First-principles data

Crystal & Symmetry & Method & Remark & Result \\
\hline
NbMnO$_{4}$ & #119 & AM05 & - & total magnetic moment per formula unit 3.87 μB \\
Ti$_{3}$N$_{3}$F & #123 & DFT (r2SCAN) & - & total spin moment 0.00 μB per formula unit \\
MnAgZnIn & P4mm & hybrid DFT (HSE06) & another spin order may be lower & total spin moment per formula unit 4.08 μB \\
Al$_{2}$MgGeO$_{6}$ & #74 & hybrid DFT (HSE06) & - & magnetic moment 0.00 μB/formula unit \\
UNiGa5 & P4/mmm & DFT (r2SCAN) & - & total spin moment 0.00 μB/formula unit \\
Pb$_{3}$SrO & #129 & DFT (r2SCAN) & - & total magnetic moment per formula unit 0.00 μB \\
BiGeTe$_{3}$ & #148 & optB86b-vdW & - & net moment 0.00 μB/formula unit \\
OsFe$_{5}$SrO$_{11}$ & #186 & r2SCAN+U & - & total magnetic moment 12.00 μB per formula unit \\
Np$_{2}$PaLi$_{3}$Te$_{6}$ & #12 & r2SCAN+rVV10 & - & magnetic moment per formula unit 10.00 μB \\
Heusler SnMnNi$_{2}$ & #225 & WC & - & total spin moment 4.05 μB/formula unit \\
monoclinic NbAlO$_{4}$ & #12 & optB86b-vdW & - & magnetic moment 0.00 μB/formula unit \\
Rb2KNiO3 & P21/c & DFT (r2SCAN) & - & magnetic moment per formula unit 0.00 μB \\